SiSe₂ [#115] by r²SCAN+rVV10 → zz component of the Si electric-field-gradient tensor in its principal axis system 0.172 ×10²¹ V/m², (V_xx − V_yy)/V_zz at the Si site 0.00, zz component of the Se electric-field-gradient tensor in its principal axis system -40.0 ×10²¹ V/m², (V_xx − V_yy)/V_zz at the Se site 0.47
beta-SnSe [Cmcm] by r²SCAN+rVV10 → zz component of the Sn electric-field-gradient tensor in its principal axis system -13.8 ×10²¹ V/m², (V_xx − V_yy)/V_zz at the Sn site 0.08, zz component of the Se electric-field-gradient tensor in its principal axis system 0.23 ×10²¹ V/m², (V_xx − V_yy)/V_zz at the Se site 0.42
Y12Cu6Ga [Im-3] by r2SCAN → zz component of the Ga electric-field-gradient tensor in its principal axis system 0.00 ×10²¹ V/m²
La₂Mg₃Ga₂ [#12] by r2SCAN → zz component of the La electric-field-gradient tensor in its principal axis system 7.27 ×10²¹ V/m², (V_xx − V_yy)/V_zz at the La site 0.97, absolute value of eQV_zz/h at the lanthanum nucleus 36.2 MHz, highest zero-field quadrupole resonance frequency of the La nuclei 6.98 MHz, zz component of the Ga electric-field-gradient tensor in its principal axis system 8.95 ×10²¹ V/m², (V_xx − V_yy)/V_zz at the Ga site 0.04